{"formula": "cesium hexafluorosilicate", "sg": "Fm-3m, No. 225", "xc": "r2SCAN+D3(BJ)", "unit cell volume [Å³]": 686.4, "number of formula units Z": 4}
{"formula": "MoNbSe2Te2", "sg": "P3m1, No. 156", "xc": "r2SCAN+D3(BJ)", "conventional cell volume (6 atoms) [Å³]": 141.6}
{"formula": "CuNi3", "sg": "Pm-3m, No. 221", "xc": "PBEsol", "cell volume (Z = 1) [Å³]": 42.33, "volume per atom [Å³]": 10.58}
{"formula": "LaMg3Zn2", "sg": "C2/m", "xc": "r2SCAN", "unit cell volume [Å³]": 550.3, "number of atoms in the cell": 24}
{"formula": "YSc2InN4", "sg": "I4/mmm, No. 139", "xc": "LDA", "cell volume V (16 atoms) [Å³]": 193.7}
{"formula": "Cs12Ir3VF28", "sg": "Immm", "xc": "r2SCAN", "unit cell volume [Å³]": 1799, "number of formula units Z": 2}
{"formula": "IrGa2", "sg": "Cmcm, No. 63", "xc": "r2SCAN", "volume of the unit cell (Z = 12) [Å³]": 550.8}
{"formula": "MgCd2O3", "sg": "Cm, No. 8", "xc": "SevenNet-l3i5 (machine-learned potential)", "volume of the conventional unit cell (24 atoms) [Å³]": 368.0}
{"formula": "SrYAuSi3", "sg": "Fmmm, No. 69", "xc": "r2SCAN", "unit cell volume (48 atoms) [Å³]": 1030}
{"formula": "hexaindium heptasulfide", "sg": "P21/m, No. 11", "xc": "r2SCAN+rVV10", "unit cell volume (Z = 2) [Å³]": 595.7, "volume per atom [Å³]": 22.91}
{"formula": "MgSnH6", "sg": "P312", "xc": "WC", "unit cell volume (8 atoms) [Å³]": 80.82, "volume per atom [Å³]": 10.10}
{"formula": "RhPt8", "sg": "I4/mmm, No. 139", "xc": "r2SCAN+SOC", "volume of the unit cell [Å³]": 272.2, "number of formula units Z": 2}